DFT results

Compound & Space group & System & Functional & Remark & Coefficient of the T-linear term in the electronic heat capacity [mJ/(mol K²)] \\
\hline
AlWNb & Imma & - & PBEsol+DMFT & - & 4.785 \\
D022 Pd₃Nb & - & +1.5% biaxial strain parallel to (110) & PBEsol+DMFT & - & 5.560 \\
Fe2Mo & P63/mmc & (10-10) surface, 4.0 Å film & PBEsol+DMFT & - & 46.23 \\
Cr₂RhRuP₄ & Pm & - & PBEsol+DMFT & not the ground state & 29.392 \\
AlRhIrMg & F4̄3m & - & PBEsol+DMFT & - & 2.488 \\
VMo₃TeSSe₆ & Pm & - & PBEsol+DMFT & - & 11.06 \\
(100) Ga₅MoSc₂ surface & I4mm & 12.3 Å thick film & PBEsol+DMFT & - & 12.208 \\
NbAgCo3Ni & R3m & - & PBEsol+DMFT & - & 46.650 \\